Simulation summary

Formula	Space group	Method	Remark	Result
InAuCuSn	P3m1	DFT-PBEsol	-	unit cell volume 80.01 Å³; number of formula units Z 1; volume per atom 20.00 Å³
TiRuGe	P63/mmc	DFT (LDA)	-	cell volume V 84.18 Å³; number of formula units Z 2; volume per atom 14.03 Å³
Bi2TeI	R-3m	rev-vdW-DF2	-	unit-cell volume (hexagonal axes) 903.8 Å³; number of atoms in the cell 24
Cu2InSeS2	Cc	DFT-r2SCAN	-	unit cell volume 499.9 Å³; number of atoms in the cell 24; volume per atom 20.83 Å³
RbAlC2O6	R-3	SevenNet-0 (machine-learned potential)	-	cell volume (hexagonal axes, Z = 3) 383.5 Å³
SrInSnH	P3m1	MACE-MPA-0 (machine-learned potential)	-	cell volume V (4 atoms) 96.90 Å³; volume per atom 24.23 Å³
C6H4Cl2N2O	C2/c	r2SCAN+rVV10	-	conventional cell volume (Z = 8) 1373 Å³; volume per atom 11.44 Å³
Ta5VN6	P-6	DFT-r2SCAN	-	volume of the conventional unit cell 132.4 Å³; number of formula units Z 1
BaHgO2	R-3m	HSEsol	-	unit cell volume (hexagonal axes, Z = 3) 277.0 Å³; volume per atom 23.08 Å³
ordered Sr0.5Ca0.5O2	C2	DFT-PBEsol	-	conventional cell volume (12 atoms) 164.2 Å³; volume per atom 13.68 Å³
HoAlO3	Pnma	r2SCAN+rVV10	-	unit-cell volume 200.0 Å³; number of atoms in the cell 20
InAlO3	R32	SevenNet-l3i5+D3(BJ) (machine-learned potential)	-	unit cell volume (hexagonal axes, 30 atoms) 321.3 Å³; volume per atom 10.71 Å³
Zr3Pt2NiGe3	P3m1	r2SCAN-L	-	cell volume V (Z = 1) 169.9 Å³
VPtGa	F-43m	PET-OMAD-S (machine-learned potential)	-	cell volume V (Z = 4) 197.5 Å³
rock-salt KCl	Fm-3m	DFT-PBE	-	conventional cell volume (Z = 4) 259.3 Å³
In2Br5Cl	P1	SevenNet-l3i5+D3(BJ) (machine-learned potential)	-	cell volume V 246.6 Å³; number of formula units Z 1
ordered Mg0.75Cd0.125Zn0.125Te	P4/mmm	MACE-MPA-0 (machine-learned potential)	-	unit-cell volume (16 atoms) 430.2 Å³
Ag2CdSiSe3S	Pmn21	DFT-r2SCAN	-	conventional cell volume 397.3 Å³; number of formula units Z 2; volume per atom 24.83 Å³
SnBiSbSe4	R3m	rev-vdW-DF2	-	unit cell volume (hexagonal axes) 588.3 Å³; number of atoms in the cell 21
ordered Ga0.4Al0.6P0.6As0.4	Cm	GFN1-xTB (tight binding)	-	volume of the conventional unit cell (20 atoms) 440.8 Å³; volume per atom 22.04 Å³
ZrAl2Mn3	P4/mmm	DFT (LDA)	doubtful: it relaxed to a cell whose proportions differ from the given one's by over 8%	volume of the unit cell (Z = 1) 79.30 Å³
Sn3Zn2CdS3Se3	Cm	MACE-MPA-0 (machine-learned potential)	-	volume of the unit cell 672.9 Å³; number of atoms in the cell 24
Mg3ZnNi2In3	P-62m	optB88-vdW	-	cell volume 161.2 Å³; number of atoms in the cell 9; volume per atom 17.91 Å³
Cs3BiSbBr9	P3m1	r2SCAN+D3(BJ)-ATM	-	unit cell volume 532.7 Å³; number of atoms in the cell 14